Calculated properties

When monoclinic Na6Br5Cl in No. 12 is calculated with r²SCAN+rVV10, the Br 4p electron count per atom (filled states) is 5.7, the DOS-weighted average of E − E_VBM over occupied Br 4p states is -0.88 eV, the Cl 3p electron count per atom (filled states) is 5.8 and the DOS-weighted average of E − E_VBM over occupied Cl 3p states is -1.45 eV.
When K2CeCl8 in C2/m is calculated with r²SCAN+rVV10, the Bader partial charge averaged over K sites is 0.88 e, the Bader partial charge averaged over Ce sites is 2.22 e and the Bader partial charge averaged over Cl sites is -0.50 e.
When AlB2N3 in P3m1 is calculated with rSCAN, the average volume per atom is 7.4 A^3/atom.
We ran r²SCAN on orthorhombic Ac2PtO4 in No. 64 and found that its splitting of the top two valence bands is 0.00 eV.
When tetragonal Zr2MoGa2 in No. 127 is calculated with r²SCAN, the ε2 at 3 eV excluding the intraband (Drude) term is 17 and the ε2 at 5 eV excluding the intraband (Drude) term is 8.0.
We ran r²SCAN with spin–orbit coupling on holes in Ba2LaSbO6 in R-3 and found that its thermoelectric power at room temperature and a carrier density of 1e+18 cm⁻³ is 797 μV/K, its thermoelectric power at room temperature and a carrier density of 1e+19 cm⁻³ is 599 μV/K, its thermoelectric power at room temperature and a carrier density of 1e+20 cm⁻³ is 400 μV/K and its thermoelectric power at room temperature and a carrier density of 1e+21 cm⁻³ is 199 μV/K.
When wurtz-stannite Cu2MgSiSe4 is calculated with derived from AMSET without the carriers' screening of phonons (r²SCAN's bands fitted to HSE06's, with spin-orbit coupling), and from the phonons' Boltzmann equation (r²SCAN), the dimensionless figure of merit at 600 K, optimized over hole concentration, with the phonon thermal conductivity scaled from 300 K is 0.248.
We ran r²SCAN+rVV10 on monoclinic Y6Pt2Te3S in No. 12 (remark: metallic, and in good metals electrons carry most of the heat) and found that its ratio of bulk modulus to shear modulus is 2.11, its longitudinal sound velocity is 4.08 km/s, its sound velocity vT (shear mode) is 2.20 km/s, its mean acoustic wave velocity is 2.45 km/s, its Debye temperature is 245 K and its κph,min is 0.53 W m-1 K-1.
We ran r²SCAN linear response, Monte Carlo on tetragonal BaFe2S4 in No. 97 (transition: Néel) and found that its antiferromagnetic ordering temperature T_N from linear-response exchange parameters is 490 K.
We ran r²SCAN+rVV10 on HoBiBr6 in C2 and found that its hole effective mass at 5° from the normal to the bc plane is 1.3 m_e, its m* of holes at 5° from the c-axis is 2.4 m_e and its effective hole mass parallel to b is 2.8 m_e.
We ran r²SCAN on Ca2Pd7ZnP3 in I-4m2 and found that its shortest Pd–P distance is 2.30 angstrom, its closest Pd–Pd contact distance is 2.74 angstrom, its shortest Pd–Zn distance is 2.74 angstrom and its shortest Ca–P distance is 3.05 angstrom.
We ran r²SCAN+U on CoIn2GeO6 in R3 (at 300 K) and found that its lattice thermal conductivity is 9.5 W m-1 K-1, its lattice thermal conductivity κl in the absence of isotopic disorder is 9.5 W m-1 K-1, its lattice thermal conductivity at a grain size of 100 nm is 5.2 W m-1 K-1, its phonon thermal diffusivity Dph is 3.3 mm²/s, its volumetric specific heat at constant volume is 2.86 MJ/(m³ K) and its anharmonic phonon linewidth as a percentage of phonon frequency (weighted by heat capacity) is 1.8.